Calculated properties

1. Sr₂OsO₆H (P1): HSE06 sizes of the largest moments within atomic spheres (Os) 0.38 μB, sizes of the largest moments within atomic spheres (O) 0.12 μB
2. CdCu₂SiSe₄ (I-42m): HSE06 with spin–orbit coupling undoped conductivity over relaxation time (a, 900 K) 0.00073 ×10¹⁸ per Ω m s, undoped conductivity over relaxation time (c, 900 K) 0.00069 ×10¹⁸ per Ω m s
3. Fe₂V₅ (C2/m): r2SCAN elastic constant (C44) 59.1 GPa, elastic constant (C55) 77.0 GPa, elastic constant (C66) 53.7 GPa, elastic constant (C15) -29.6 GPa, elastic constant (C25) 4.2 GPa, elastic constant (C35) 29.4 GPa
4. AgPd₂LiH₂ (Cmmm): r2SCAN electrons per atom (filled shells, Pd 4d) 9.5, band centre from the Fermi level (filled shells, Pd 4d) -3.13 eV, electrons per atom (filled shells, Ag 4d) 9.9, band centre from the Fermi level (filled shells, Ag 4d) -4.78 eV, electrons per atom (filled shells, H 1s) 1.1, band centre from the Fermi level (filled shells, H 1s) -7.05 eV